MACE-MPA-0 (machine-learned potential) predicts that BaMg2P2 [I4/mmm] has a conventional cell volume of 241.1 Å³ and a number of atoms in the cell of 10.

r2SCAN gives sapphire (Al2O3) a unit cell volume (hexagonal axes) of 255.0 Å³, a number of atoms in the cell of 30 and a volume per atom of 8.500 Å³.

r2SCAN gives Zn2Mn2Nb2O9 [P-3c1] a volume of the unit cell (30 atoms) of 338.4 Å³ and a volume per atom of 11.28 Å³.

EAM (force field) gives CoCu5Al [R3m] a unit-cell volume (hexagonal axes, 21 atoms) of 260.1 Å³.

r2SCAN predicts that Au9CuAg2 [Cmmm] has a cell volume V (Z = 2) of 408.4 Å³ and a volume per atom of 17.02 Å³.

r2SCAN gives Sn3PbSeS3 [Immm] a unit cell volume (32 atoms) of 823.6 Å³.

PBEsol predicts that VSe [Cmcm] has a volume of the conventional unit cell of 133.8 Å³ and a number of formula units Z of 4.

PBEsol gives Ga6P2NSb3 [P3m1] a cell volume V of 271.4 Å³ and a number of atoms in the cell of 12.

r2SCAN+D4 gives NbCo3 [P63mc] a unit-cell volume (Z = 6) of 298.8 Å³.

PBE predicts that Ba3Mn(CN)3 [P63/m] has a volume of the conventional unit cell (20 atoms) of 423.4 Å³ and a volume per atom of 21.17 Å³.

PBEsol predicts that KNaUCl6 [Cm] has a unit cell volume (18 atoms) of 538.4 Å³.

PET-OMat-S (machine-learned potential) predicts that CsAuC2 [P4/mmm] has a unit-cell volume (4 atoms) of 126.6 Å³.

B3LYP gives Sn2SeTe [Pmm2] (remark: doubtful: it relaxed to a cell whose proportions differ from the given one's by over 8%) a volume of the unit cell of 137.1 Å³ and a number of formula units Z of 1.

r2SCAN gives Sc3RhGaAl2Ge2 [Amm2] a unit cell volume of 310.9 Å³, a number of formula units Z of 2 and a volume per atom of 17.27 Å³.

rVV10 predicts that Y3Se4 [R-3m] has a volume of the conventional unit cell (hexagonal axes) of 577.7 Å³ and a number of atoms in the cell of 21.

r2SCAN predicts that Ag5Hg4P8Cl5 [C2/m] has a conventional cell volume (Z = 2) of 977.7 Å³.